Fe₉Co₂Mn [No. 123] by r2SCAN -> density 7.928 g/cm^3, mean nearest-neighbor separation 2.461 Å, unit-cell edge length a 4.038 Å, c 8.675 Å, average nearest-neighbor distance at the 8-coordinate Mn site 2.539 Å
Mn3Fe3Co2 [P21/m], 2 + 2 superlattice by PBEsol -> density 9.374 g/cm^3, mean nearest-neighbor separation 2.380 Å, unit-cell edge length a 4.222 Å, unit cell dimension b 4.881 Å, c 7.739 Å, β angle of the conventional unit cell 90.03 deg
amorphous Al₀.₇₃Si₀.₁₅Na₀.₁₂Ox by r²SCAN+rVV10 (remark: a learned potential made the glass) -> density 2.920 g/cm^3, modulus of elasticity 118.187 GPa, average cation CN 4.525, mean bond length 1.877 Å, formation energy per atom (E_form) -3.088 eV atom⁻¹
amorphous Si-La-Al-O-N (cation ratio Si:La:Al = 58:25:17, N/(N+O) = 0.45) by r²SCAN+rVV10 (remark: a learned potential made the glass) -> density 3.996 g/cm^3, modulus of elasticity 118.752 GPa, average cation CN 4.800, mean bond length 2.048 Å, formation energy per atom (E_form) -2.333 eV atom⁻¹
Sn₄Si [No. 15] by r2SCAN -> density 5.22 g/cm^3, energy above the lowest-energy combination of other phases 77 meV atom⁻¹, energy of cohesion 3.47 eV atom⁻¹, N(E_F) 0.07 per eV per atom
Mg3PbZn2S6 [P1] by PBEsol -> density 3.809 g/cm^3, mean nearest-neighbor separation 2.394 Å, unit-cell edge length a 3.847 Å, unit cell dimension b 7.629 Å, c 9.516 Å, average nearest-neighbor distance at the 4-coordinate Pb site 2.811 Å
manganese(II) orthophosphate [No. 14] by r²SCAN+U -> density 3.75 g/cm^3, energy above the lowest-energy combination of other phases -24 meV atom⁻¹ [expt.: Mn3(PO4)2 (phase not stated): density = 3.798 g/cm³ (X-ray cell)]
magnesium niobate [No. 136] by r2SCAN -> density 4.95 g/cm^3 [expt.: MgNb2O6 (magnocolumbite, Pbcn): density = 4.99 g/cm³]
Pd5Ga [P-62m] by r2SCAN -> density 11.29 g/cm^3, mean nearest-neighbor separation 2.730 Å, unit-cell edge length a 4.760 Å, c 4.510 Å, average nearest-neighbor distance at the 12-coordinate Ga site 2.747 Å
Ba3Ca2Si2N6 [C2/c] by r2SCAN -> density 4.69 g/cm^3, energy above the lowest-energy combination of other phases -35 meV atom⁻¹, energy of cohesion 4.94 eV atom⁻¹
Ca₃₅PdN₁₂Te₁₈ [No. 1] by r2SCAN -> density 4.04 g/cm^3, energy above the lowest-energy combination of other phases 33 meV atom⁻¹, energy of cohesion 4.15 eV atom⁻¹
InNbF₆ [No. 225] by r2SCAN -> density 2.61 g/cm^3
beryllium nitride [No. 206] by r2SCAN -> density 2.74 g/cm^3, energy above the lowest-energy combination of other phases -1212 meV atom⁻¹, energy of cohesion 5.41 eV atom⁻¹ [expt.: density = 2.7 g/cm³ (Mn2O3 type, X-ray)]
Ti₃B [No. 11] by r2SCAN -> density 4.58 g/cm^3, energy above the lowest-energy combination of other phases 14 meV atom⁻¹, energy of cohesion 5.49 eV atom⁻¹, N(E_F) 0.64 per eV per atom
Ti2Ni2IrPtAl2 [P-4m2] by r2SCAN -> density 9.89 g/cm^3
ZrTe₄ [No. 124] by r²SCAN+rVV10 -> density 6.34 g/cm^3, energy above the lowest-energy combination of other phases 19 meV atom⁻¹, energy of cohesion 3.86 eV atom⁻¹, N(E_F) 0.24 per eV per atom
FePdSnGeS₄ [No. 7] by r²SCAN+rVV10 -> density 5.65 g/cm^3, energy above the lowest-energy combination of other phases 89 meV atom⁻¹, energy of cohesion 4.10 eV atom⁻¹, N(E_F) 0.17 per eV per atom
amorphous Al₀.₅₅Si₀.₃₇Ti₀.₀₈Ox by r²SCAN+rVV10 (remark: a learned potential made the glass) -> density 2.814 g/cm^3, modulus of elasticity 100.856 GPa, average cation CN 4.342, mean bond length 1.754 Å, formation energy per atom (E_form) -3.080 eV atom⁻¹
zinc polonide [No. 216] by r2SCAN -> density 7.20 g/cm^3, energy above the lowest-energy combination of other phases -304 meV atom⁻¹, energy of cohesion 2.14 eV atom⁻¹ [expt.: density = 7.2 g/cm³ (sphalerite)]
BaNiTiO4 [P1] by r²SCAN+U -> density 6.05 g/cm^3, energy above the lowest-energy combination of other phases 33 meV atom⁻¹
rubidium magnesium phosphate [No. 62], spin-paired calculation by r2SCAN -> density 2.95 g/cm^3, energy of cohesion 5.16 eV atom⁻¹
C₉H₈BrNS [No. 2] by rVV10 -> density 1.772 g/cm^3, mean nearest-neighbor separation 1.221 Å, unit-cell edge length a 7.395 Å, unit cell dimension b 7.917 Å, c 9.437 Å, d_avg (S site to first-shell neighbours) 1.671 Å
La2Ni3Ge [R-3m] by r2SCAN -> density 8.37 g/cm^3, energy above the lowest-energy combination of other phases 155 meV atom⁻¹, energy of cohesion 4.65 eV atom⁻¹, N(E_F) 0.81 per eV per atom
PuCuHg [P63/mmc] by r2SCAN -> density 13.91 g/cm^3, energy above the lowest-energy combination of other phases 27 meV atom⁻¹, energy of cohesion 2.76 eV atom⁻¹, N(E_F) 0.91 per eV per atom